First-principles data

formula, space group, case, functional, result
Ta4W2Mo3, P-3m1, -, r2SCAN, calculated energy gap including spin-orbit interaction 0.00 eV
Mg4CuAu2, R-3m, -, r2SCAN, calculated energy gap including spin-orbit interaction 0.00 eV
Si1−xSnx (x = 0.067), Fd-3m, disordered solid solution, HSE06, calculated energy gap including spin-orbit interaction 1.04 eV
HfNbB4, P6/mmm, -, r2SCAN, calculated energy gap including spin-orbit interaction 0.00 eV
GexZn1−xSe (x = 0.938), Pnma, disordered solid solution, HSE06, calculated energy gap including spin-orbit interaction 1.50 eV
Ru2TaIn, P4/mmm, -, r2SCAN, calculated energy gap including spin-orbit interaction 0.00 eV
Ti2MnFePt2Al2, P-4m2, -, r2SCAN, calculated energy gap including spin-orbit interaction 0.00 eV
BiNb7Mo4O32, P1, -, HSE06, calculated energy gap including spin-orbit interaction 2.68 eV; density 4.73 g/cm3; decomposition energy (negative if stable) 51 meV atom⁻¹
Hf3TaN2, Cmcm, -, r2SCAN, calculated energy gap including spin-orbit interaction 0.00 eV
In2Si0.5Ge1.5O7, C2/m, disordered solid solution, HSE06, calculated energy gap including spin-orbit interaction 4.05 eV; calculated smallest valence-to-conduction band separation at the same k-point 4.08 eV; calculated E_g bowing factor 0.16 eV
Ag2IrCl6, R-3, -, r2SCAN+rVV10, calculated energy gap including spin-orbit interaction 0.00 eV
Co3TeO8, R-3m, -, r2SCAN+U, calculated energy gap including spin-orbit interaction 0.00 eV